[DFT (PBEsol)] ordered Cd0.5Hg0.5S (P-4m2, #115), under 2 GPa: calculated energy band gap = 0.21 eV
[r2SCAN meta-GGA] Sr2(PO4)Cl (Pbcm): EFG V_zz (P) = 0.78 ×10²¹ V/m², (V_xx − V_yy)/V_zz at the P site = 0.44, EFG V_zz (Cl) = -2.75 ×10²¹ V/m², (V_xx − V_yy)/V_zz at the Cl site = 0.43, size of the Cl NMR quadrupolar coupling C_Q = 5.44 MHz, position of the highest-frequency peak in the chlorine NQR spectrum = 2.80 MHz
[r2SCAN meta-GGA] MoTe2O7 (010) surface (P21/c, #14), outermost layer O, subsurface O, Te, O and MoO: out-of-plane displacement of outer oxygen atoms (positive away from the slab centre) = 0.13 Å
[r²SCAN+U and HSE06] K2MnV2O7 (P-421m, #113): largest longitudinal piezoelectric stress constant = 0.04 C/m2, largest longitudinal piezoelectric charge coefficient = 0.7 pC/N, max. piezo charge constant d (shear mode) = 5.6 pC/N, hydrostatic d coefficient magnitude = 0.0 pC/N, largest longitudinal piezoelectric voltage constant = 12.4 mV m/N, maximum k_t² = 0.1 %